DFT results

r2SCAN+U gives NiSnS2O8 (C2/m) a second-order elastic constant C44 of 44.5 GPa, a second-order elastic constant C55 of 27.2 GPa, a second-order elastic constant C66 of 32.0 GPa, a second-order elastic constant C15 of -15.8 GPa, a second-order elastic constant C25 of -10.9 GPa and a second-order elastic constant C35 of -8.7 GPa.
r2SCAN+rVV10 predicts that PaLa2K2S6 (C2/m) has a conduction-band density-of-states effective mass of 3.4 m₀, an effective conduction band density of states (300 K) of 1.6e+20 per cm³, an energy separation to the next conduction band of the same spin of 0.00 eV, an energy distance to the bottom of the conduction band of opposite spin of 0.08 eV, a hole effective mass of 46 m₀ and a density-of-states mass md* for holes of 10 m₀.
HSE predicts that a N substitutional on C in SnSi3CGe3 (Pmm2) (substituted fraction x = 1/4) has a density of states within about 0.4 eV of the Fermi energy of 0.118 states/eV per atom.
DFT-LDA predicts that CaNaAs (F-43m) (fixed NaCaP cell) has an effective mass of electrons of 0.62 m₀.
r2SCAN+rVV10 with HSE06 band edges gives a vanadium substitutional on Cd in Cd3Se2S (Cc) (Wyckoff position 4a at (0, 0.08, 0), chemical potentials most favourable to the defect) a defect formation energy with EF halfway between the VBM and CBM of 0.83 eV.
r2SCAN0 predicts that Al4SnO8 (C2/m) has a calculated Eg of 6.7 eV.
r²SCAN gives Ga2IrLa (P21/m) a Drude plasma energy ħΩ_p of 3.34 eV, an rms Fermi velocity ⟨v_F²⟩^(1/2) of 3.85 ×10⁵ m/s, a ρ0λ product of 18.8 ×10⁻¹⁶ Ω m², a lowest plasma frequency ωp of 2.95 eV, a maximum plasma energy ħω_p of 3.80 eV and a product of bulk resistivity and mean free path (ρ0λ) along the optimal axis of 15.6 ×10⁻¹⁶ Ω m².
r2SCAN+U gives FeAu2InO6 (C2/c) a second-order elastic constant C46 of 35.4 GPa.
GGA-PBEsol gives SnTi3 (Pm-3m) (biaxially strained by +1.6% in the (001) plane) a calculated Eg of 0.0 eV.
r2SCAN+rVV10 predicts that amorphous Ta2O5-SiO2-Al2O3-La2O3 (molar ratio 41.5:46.2:6.2:6.2) (remark: a learned potential made the glass) has a density of 5.50 g/cc.
r²SCAN predicts that In3AlRh2Cu2Fe4Hf4 (Fmm2) (biaxially strained by +0.5% in the (001) plane) has a density of states within about 0.4 eV of the Fermi energy of 0.648 states/eV per atom, a DOS spin polarization near EF of -10.50 % and a highest spin magnetic moment among all atomic sites of 2.185 Bohr magnetons.
r²SCAN predicts that Ag5Au2Bi (Immm) has a Drude plasma energy ħΩ_p of 6.31 eV, an rms Fermi velocity ⟨v_F²⟩^(1/2) of 10.0 ×10⁵ m/s, a ρ0λ product of 13.1 ×10⁻¹⁶ Ω m², a lowest plasma frequency ωp of 6.01 eV, a maximum plasma energy ħω_p of 6.49 eV and a product of bulk resistivity and mean free path (ρ0λ) along the optimal axis of 12.8 ×10⁻¹⁶ Ω m².